DFT results

Calculations on CCo₂MgRh (space group P4/mmm) (+2.25% biaxial strain in the (001) plane, other dimensions held) with PBEsol+DMFT yield a Sommerfeld coefficient γ of 25.740 mJ/(mol K²).
With PBEsol+DMFT, we obtain for Ta2NbS6 (space group P-31m) a Sommerfeld coefficient γ of 11.961 mJ/(mol K²).
With r²SCAN+rVV10, we obtain for Cu₂HSe₂ (space group C2/m) an E above hull of 31 meV/atom, a cohesive energy (E_coh) of 3.32 eV per atom, a DOS at the Fermi level of 0.46 per eV per atom, a Sommerfeld constant without mass enhancement of 5.45 mJ/(mol K²) and a ρ_calc of 5.58 g/cm³.
With r²SCAN+U, we obtain for VP2O7 (space group P21) a heat capacity Cv at 50 K of 18 J/(mol K), a heat capacity Cv at 100 K of 54 J/(mol K), a heat capacity Cv at 200 K of 115 J/(mol K), a heat capacity Cv at 298 K of 155 J/(mol K), a heat capacity Cv at 600 K of 212 J/(mol K) and a heat capacity Cv at 1000 K of 234 J/(mol K).
Calculations on AlSiSr₂ (space group P2₁/m) with r2SCAN yield an E above hull of 33 meV/atom, a cohesive energy (E_coh) of 3.37 eV per atom, a DOS at the Fermi level of 0.55 per eV per atom, a Sommerfeld constant without mass enhancement of 5.16 mJ/(mol K²) and a ρ_calc of 3.13 g/cm³.
Calculations on Al₈NbNi₂ (space group Immm) with PBEsol+DMFT yield a Sommerfeld coefficient γ of 10.59 mJ/(mol K²).
With r2SCAN, we obtain for Au₅Ba₅Sr (space group C2/m) an E above hull of 35 meV/atom, a cohesive energy (E_coh) of 3.35 eV per atom, a DOS at the Fermi level of 0.62 per eV per atom, a Sommerfeld constant without mass enhancement of 16.2 mJ/(mol K²), a ρ_calc of 6.77 g/cm³ and a ΔHf (incl. SOC) of -0.689 eV per atom.
With r²SCAN, harmonic, at constant volume, we obtain for CaIn₇ (space group Fm3̄m) a harmonic vibrational heat capacity at 298 K calculated with r2SCAN of 196.8 J/(mol K).
With r2SCAN, we obtain for Y₂(CN₂)₃ (yttrium carbodiimide) (space group R3̄c) a vibrational entropy at 50 K of 16 J/(mol K), a vibrational entropy at 100 K of 55 J/(mol K), a vibrational entropy at 200 K of 135 J/(mol K), a vibrational entropy at 298 K of 201 J/(mol K), a vibrational entropy at 600 K of 343 J/(mol K) and a vibrational entropy at 1000 K of 465 J/(mol K).
With PBEsol+DMFT, we obtain for NbO₄W (space group P4̄2₁m) a Sommerfeld coefficient γ of 6.762 mJ/(mol K²).
Calculations on NiAu2GaO6 (space group C2/c) with r²SCAN+U yield a heat capacity Cv at 50 K of 29 J/(mol K), a heat capacity Cv at 100 K of 78 J/(mol K), a heat capacity Cv at 200 K of 147 J/(mol K), a heat capacity Cv at 298 K of 186 J/(mol K), a heat capacity Cv at 600 K of 229 J/(mol K) and a heat capacity Cv at 1000 K of 242 J/(mol K).
With PBEsol+DMFT, we obtain for In₂NbTa₅ (space group I4/mmm) a Sommerfeld coefficient γ of 9.536 mJ/(mol K²).